First-principles data

Calculations on NaSiBO4 (P1) with r2SCAN meta-GGA yield an elastic shear modulus of 67 GPa and a Young's modulus E of 162 GPa.
With HSE06 hybrid DFT, we obtain for the neutral Zr vacancy (V_Zr) in Zr2Mo3Si4 (P21/c) (36 atoms per supercell, pure elements as reference) (remark: doubtful: it includes the strain energy of another functional's geometry) a defect formation enthalpy ΔHf of 3.09 eV.